First-principles data

- I2 K3 O2 Sc1 (P-1): r2SCAN meta-GGA enthalpy of formation -2.30 eV/atom